At the r2SCAN level, AlFe$_{6}$Ti in P4/mmm shows a NN Fe–Al separation of 2.51 Å, a shortest Fe–Fe distance of 2.51 Å and a NN Ti–Fe separation of 2.51 Å.
At the r2SCAN level, NbTi$_{2}$Zr in Pbcm (remark: the magnetic order is undecided) shows a maximum local moment m$_{max}$ of 0.36 μB, a magnetisation μ$_{0M}$ of 0.00 T, an abs(P(E$_{F}$)) of 0.00 % and a magnetic energy difference ΔE = E$_{other}$ − E$_{FM}$ (lowest-energy other order) of -2 meV per magnetic atom.
According to PBEsol, neutral As$_{i}$ in TiSc$_{5}$As$_{6}$ in C2/m (36-atom cell) (remark: doubtful: the cell isn't fully relaxed) has a DOS within ~0.4 eV of E$_{F}$ of 0.347 states/eV per atom.
According to r2SCAN, PrLiO$_{2}$ in P2$_{1}$/c has a calculated density of 5.87 g/cm³ and a decomposition energy (negative if stable) of -7 meV atom⁻¹.
At the r²SCAN+rVV10 with HSE06 band edges level, F-43m TaRuSb(100) on I-42m Cu2CdSiTe4(001) shows a barrier height for holes going from TaRuSb to Cu$_{2}$CdSiTe$_{4}$ of 0.09 eV and a barrier height for electrons going from Cu$_{2}$CdSiTe$_{4}$ to TaRuSb of 0.20 eV.
At the PBEsol+DMFT level, Al$_{3}$Cr$_{4}$ in I4/mmm (+1.6% biaxial strain in the (001) plane) shows a largest persistent d-electron local moment in the paramagnet of 0.717 μB, a maximum instantaneous local moment of a d shell of 2.199 μB and a m*/m$_{band}$ of 1.651.
According to r2SCAN, Cs3KOs2O8 in P-3m1 has an oxygen 2p occupation number per atom of 4.9 and a DOS-weighted average of E − E$_{VBM}$ over occupied O 2p states of -4.51 eV.
According to PBEsol+DMFT, a 2D slab of Cr$_{3}$TiTe$_{8}$ in R$\bar{3}$m (1 layer) has a largest persistent d-electron local moment in the paramagnet of 3.121 μB and a maximum instantaneous local moment of a d shell of 3.386 μB.
According to Tersoff (force field), Ge in C2/m (remark: without LO-TO splitting) has a highest-frequency Γ mode without LO–TO splitting of 339 cm-1. As measured, Ge (diamond, Fd-3m) has a highest zone-centre phonon of 300.7 cm⁻¹ (single crystal, 298 K, Raman scattering).
At the PBEsol level, GaAl2N3 in P4/nmm (at 20 GPa) shows a lowest zone-centre optic mode frequency (negative when imaginary) of 158.5 cm-1, an average κ$_{L}$ at 300 K of 40.76 W m-1 K-1, an in-plane (⊥ c) lattice thermal conductivity at 300 K of 46.71 W m-1 K-1, a κ$_{L}$ along the c axis at 300 K of 28.85 W m-1 K-1 and an average lattice thermal conductivity of the isotopically pure crystal at 300 K of 41.16 W m-1 K-1.
According to r²SCAN+rVV10, KCaZnBr5 in C2/c has a cell volume per atom of 32.8 Å³ per atom.
According to r²SCAN+rVV10, the (110) NaCl-type BiNd surface (BiNd termination above BiNd) has a mean in-plane tensile surface stress of 1.0 N/m.
At the r²SCAN with HSE06 band edges level, N$_{O}$ in titanite-type CaGe$_{2}$O$_{5}$ in C2/c (site 8f at 0.19 0.44 0.93) shows a (+3/+2) CTL above the VBM of 0.55 eV, a (+3/+2) CTL below the CBM of 4.07 eV, a (0/-1) CTL above the VBM of 2.12 eV and a (0/-1) CTL below the CBM of 2.51 eV.
At the r2SCAN level, Sn$_{3}$Pd$_{4}$CaBa$_{2}$ in P$\bar{4}$m2 shows a (ρλ)_max (worst transport axis) of 39.0 ×10⁻¹⁶ Ω m².
According to r²SCAN+rVV10, Cs2CuCdCl6 in I4/mmm has a hole effective mass in the ab plane of 1.1 m_0 and a c-axis hole mass m$_{h}$,c of 1.0 m_0.
According to r2SCAN, RhNb$_{15}$ in Pm$\bar{3}$m has a mean Bader effective charge Q$_{B}$ of Nb of 0.10 e and a mean Bader effective charge Q$_{B}$ of Rh of -1.49 e.
At the r2SCAN level, Li2Mg2RhPdZn2 in P-4m2 shows a CIE L* of 85, an a* coordinate in CIELAB color space of 3, a yellowness (b*) of 7 and a CIELAB chroma of 7.
According to r2SCAN, Mn$_{4}$Sb$_{3}$Te in P$\bar{6}$m2 has a tellurium 5s occupation number per atom of 1.9, an occupied Te 5s band centre relative to E$_{F}$ of -12.13 eV, a tellurium 5p occupation number per atom of 4.8 and an occupied Te 5p band centre relative to E$_{F}$ of -3.72 eV.
At the HISS level, SbCl$_{5}$ in P2$_{1}$/c (at 4 GPa) (remark: doubtful) shows a CBM effective mass of 2.03 m_0.
According to r2SCAN, Sn$_{6}$Ag$_{3}$Ba$_{2}$ in P$\bar{6}$2m has a (ρλ)_max (worst transport axis) of 39.3 ×10⁻¹⁶ Ω m².
At the PET-OMat-S (machine-learned potential) level, WNi in Cmcm shows an enthalpy of formation of 0.02 eV/atom.
At the HSE06 level, Ti on La's site in La2Ti2O7 in P21 (site 2a at 0.35 0.54 0.89) (remark: further charges may be stable) shows a zero-phonon line energy E$_{ZPL}$ for capture of a hole by the defect with charge 0 of 3.39 eV, an E$_{rel}$ (h⁺ capture at q = 0) of 1.43 eV, an average phonon energy for hole capture in charge state 0 of 68 meV, a lower bound on the Huang–Rhys factor S for hole capture in charge state 0 of 20.9, a classical barrier ΔE$_{b}$ for non-radiative hole capture in the 0 charge state of 0.68 eV and an emission peak energy for radiative hole capture in charge state 0 of 1.96 eV.
According to r²SCAN with HSE06 band edges, crystalline Nb3TaN4 on amorphous Al2O3 with 2 O/nm² between them (remark: a learned potential made the glass; doubtful) has a p-type SBH of 3.897 eV.
At the r2SCAN level, Ga$_{4}$PdRu$_{3}$ in Pmmm shows a NN Ru–Ga separation of 2.55 Å and a NN Pd–Ga separation of 2.60 Å.